Calculated properties

Within r²SCAN, TiVO4 [Pnc2] is found to have a volume of the unit cell of 119.5 Å³ and a number of atoms in the cell of 12.
Sr$_{2}$Cu$_{3}$O$_{4}$Cl$_{2}$ [#139] was studied in PBEsol, where its cell volume equals 372.3 Å³, its number of atoms in the cell equals 22 and its volume per atom equals 16.92 Å³.